Simulation summary

[r²SCAN+rVV10] triclinic C12H14N2O10U [P-1]: mean Bader charge on nitrogen atoms = -1.31 e, mean Bader charge on hydrogen atoms = 0.41 e, mean Bader charge on uranium atoms = 3.12 e, mean Bader charge on carbon atoms = 0.47 e, mean Bader charge on oxygen atoms = -1.19 e
[r²SCAN+rVV10] monoclinic Ca2AtCl3 [C2/m]: mean Bader charge on calcium atoms = 1.57 e, mean Bader charge on astatine atoms = -0.70 e, mean Bader charge on chlorine atoms = -0.82 e
[DFT (r2SCAN)] monoclinic Sr3La4O9 [Cc]: mean Bader charge on strontium atoms = 1.57 e, mean Bader charge on lanthanum atoms = 2.04 e, mean Bader charge on oxygen atoms = -1.43 e
[r²SCAN+rVV10] C10H16Br6In2P2 [Pm]: mean Bader charge on indium atoms = 1.35 e, mean Bader charge on carbon atoms = -0.42 e, mean Bader charge on phosphorus atoms = 1.77 e, mean Bader charge on hydrogen atoms = 0.08 e, mean Bader charge on bromine atoms = -0.56 e
[DFT (r2SCAN)] monoclinic HfIr2 [C2/m]: mean Bader charge on hafnium atoms = 1.81 e, mean Bader charge on iridium atoms = -0.91 e
[DFT (r2SCAN)] Y4Rh3Au [P4/mmm]: mean Bader charge on yttrium atoms = 1.64 e, mean Bader charge on rhodium atoms = -1.69 e, mean Bader charge on gold atoms = -1.47 e
[r²SCAN+rVV10] PbAuF4 [P-1]: mean Bader charge on lead atoms = 1.65 e, mean Bader charge on gold atoms = 1.06 e, mean Bader charge on fluorine atoms = -0.68 e
[DFT (r2SCAN)] monoclinic La6NiPt2 [P21/c]: mean Bader charge on lanthanum atoms = 0.95 e, mean Bader charge on nickel atoms = -1.49 e, mean Bader charge on platinum atoms = -2.10 e
[DFT (r2SCAN)] orthorhombic Ba3Pt2Sn7 [Cmmm]: mean Bader charge on barium atoms = 1.21 e, mean Bader charge on platinum atoms = -1.31 e, mean Bader charge on tin atoms = -0.15 e
[DFT (r2SCAN)] tetragonal ScTaRu2 [P4/mmm]: mean Bader charge on scandium atoms = 1.53 e, mean Bader charge on tantalum atoms = 1.31 e, mean Bader charge on ruthenium atoms = -1.42 e
[DFT (r2SCAN)] rhombohedral La2MgCo9 [R3m]: mean Bader charge on lanthanum atoms = 1.25 e, mean Bader charge on magnesium atoms = 1.52 e, mean Bader charge on cobalt atoms = -0.45 e
[DFT (r2SCAN)] GdMgB5O10 [P21/c]: mean Bader charge on gadolinium atoms = 2.28 e, mean Bader charge on magnesium atoms = 1.78 e, mean Bader charge on boron atoms = 2.43 e, mean Bader charge on oxygen atoms = -1.62 e
[DFT (r2SCAN)] triclinic NpB12H12 [P1]: mean Bader charge on neptunium atoms = 1.64 e, mean Bader charge on boron atoms = 0.49 e, mean Bader charge on hydrogen atoms = -0.63 e
[r²SCAN+rVV10] trigonal NaCaBiBr6 [P-31c]: mean Bader charge on sodium atoms = 0.88 e, mean Bader charge on calcium atoms = 1.56 e, mean Bader charge on bismuth atoms = 1.54 e, mean Bader charge on bromine atoms = -0.66 e
[DFT (r2SCAN)] tetragonal Pt6CuSb [P4/mmm]: mean Bader charge on platinum atoms = -0.26 e, mean Bader charge on copper atoms = 0.48 e, mean Bader charge on antimony atoms = 1.07 e
[DFT (r2SCAN)] monoclinic MnPu2N2Te2 [C2/m]: mean Bader charge on manganese atoms = 1.22 e, mean Bader charge on plutonium atoms = 1.84 e, mean Bader charge on nitrogen atoms = -1.51 e, mean Bader charge on tellurium atoms = -0.94 e
[DFT (r2SCAN)] orthorhombic AgMgUS4 [Imma]: mean Bader charge on silver atoms = 0.51 e, mean Bader charge on magnesium atoms = 1.71 e, mean Bader charge on uranium atoms = 2.20 e, mean Bader charge on sulfur atoms = -1.10 e
[DFT (r2SCAN)] tetragonal W2GaSi3 [P4mm]: mean Bader charge on tungsten atoms = 0.14 e, mean Bader charge on gallium atoms = 0.11 e, mean Bader charge on silicon atoms = -0.13 e
[r²SCAN+U] tetragonal CaMg30CrO32 [P4/mmm]: mean Bader charge on calcium atoms = 1.47 e, mean Bader charge on magnesium atoms = 1.74 e, mean Bader charge on chromium atoms = 1.41 e, mean Bader charge on oxygen atoms = -1.72 e
[r²SCAN+rVV10] orthorhombic K2Pa2Te5 [Cmce]: mean Bader charge on potassium atoms = 0.80 e, mean Bader charge on protactinium atoms = 1.81 e, mean Bader charge on tellurium atoms = -1.04 e
[r²SCAN+rVV10] monoclinic Tl2TeSe4 [C2/m]: mean Bader charge on thallium atoms = 0.57 e, mean Bader charge on tellurium atoms = 0.39 e, mean Bader charge on selenium atoms = -0.38 e
[DFT (r2SCAN)] orthorhombic Pd8AgSi2 [Immm]: mean Bader charge on palladium atoms = -0.21 e, mean Bader charge on silver atoms = 0.11 e, mean Bader charge on silicon atoms = 0.79 e
[DFT (r2SCAN)] stannite Cu2MnSnSe4 [I-42m]: mean Bader charge on copper atoms = 0.43 e, mean Bader charge on manganese atoms = 1.11 e, mean Bader charge on tin atoms = 1.21 e, mean Bader charge on selenium atoms = -0.79 e
[DFT (r2SCAN)] CoNiAl2 [P4/mmm]: mean Bader charge on cobalt atoms = -1.96 e, mean Bader charge on nickel atoms = -1.90 e, mean Bader charge on aluminum atoms = 1.93 e
[DFT (r2SCAN)] orthorhombic Ta3Nb4Pd [Pmmm]: mean Bader charge on tantalum atoms = -0.04 e, mean Bader charge on niobium atoms = 0.34 e, mean Bader charge on palladium atoms = -1.24 e
[r²SCAN+rVV10] triclinic C15H13NO7S [P-1]: mean Bader charge on carbon atoms = 0.18 e, mean Bader charge on hydrogen atoms = 0.08 e, mean Bader charge on oxygen atoms = -1.03 e, mean Bader charge on nitrogen atoms = 0.37 e, mean Bader charge on sulfur atoms = 3.15 e
[DFT (r2SCAN)] tetragonal Na3PaF8 [I4/mmm]: mean Bader charge on sodium atoms = 0.92 e, mean Bader charge on protactinium atoms = 3.28 e, mean Bader charge on fluorine atoms = -0.75 e
[r²SCAN+rVV10] triclinic C28H37N3O9 [P1]: mean Bader charge on carbon atoms = 0.32 e, mean Bader charge on hydrogen atoms = 0.15 e, mean Bader charge on oxygen atoms = -1.20 e, mean Bader charge on nitrogen atoms = -1.24 e
[DFT (r2SCAN)] CeAgPa2O8 [F222]: mean Bader charge on silver atoms = 1.06 e, mean Bader charge on cerium atoms = 2.42 e, mean Bader charge on protactinium atoms = 2.99 e, mean Bader charge on oxygen atoms = -1.18 e
[r²SCAN+rVV10] C24H32N4O6 [P-1]: mean Bader charge on carbon atoms = 0.39 e, mean Bader charge on hydrogen atoms = 0.11 e, mean Bader charge on oxygen atoms = -1.25 e, mean Bader charge on nitrogen atoms = -1.32 e
[DFT (r2SCAN)] orthorhombic CaMg10Ag2 [Fmmm]: mean Bader charge on calcium atoms = 1.33 e, mean Bader charge on magnesium atoms = 0.81 e, mean Bader charge on silver atoms = -2.75 e
[DFT (r2SCAN)] hexagonal Zr2CSb [P63/mmc]: mean Bader charge on zirconium atoms = 1.65 e, mean Bader charge on carbon atoms = -2.21 e, mean Bader charge on antimony atoms = -1.09 e